r²SCAN predicts that Mg2SnZn2O5 [No. 160] has a lowest zone-center optical phonon frequency (negative if imaginary) of 20.19 cm-1.